Simulation summary

Cl3FLi4 (space group No. 221) by PET-OMAD-S (machine-learned potential) -> cell volume (8 atoms) 116.5 Å³
Tm2In (space group I4/mmm) by DFT-r2SCAN -> cell volume 162.7 Å³, number of formula units Z 2
HZO (space group No. 88) by DFT-PBE -> cell volume 274.5 Å³, number of atoms in the cell 24
B4Hf2Nb (space group No. 71) by DFT (LDA) -> cell volume 151.1 Å³, number of atoms in the cell 14, volume per atom 10.79 Å³
NaOPS2 (space group No. 4) by r2SCAN+rVV10 -> cell volume (10 atoms) 209.7 Å³
InNaSSe (space group No. 160) by r2SCAN+rVV10 -> cell volume (hexagonal axes) 265.7 Å³, number of formula units Z 3, volume per atom 22.14 Å³
CuTe4Zn3 (space group No. 215) by MACE-MPA-0 (machine-learned potential) -> cell volume (8 atoms) 234.3 Å³
AlCu2InSe4 (space group No. 121) by DFT-HSE06 -> cell volume (16 atoms) 372.9 Å³
copper germanide (space group No. 221) by DFT-r2SCAN -> cell volume (4 atoms) 49.57 Å³
Ba2Co3S5 (space group No. 65) by MACE-MPA-0 (machine-learned potential) (remark: not the ground state; doubtful: it relaxed to a cell whose proportions differ from the given one's by over 8%) -> cell volume (Z = 2) 466.1 Å³, volume per atom 23.31 Å³
Hf3P2S3 (space group No. 189) by DFT-PBEsol -> cell volume 149.5 Å³, number of formula units Z 1
AgHg2InSe4 (space group No. 121) by DFT-r2SCAN -> cell volume 461.0 Å³, number of atoms in the cell 16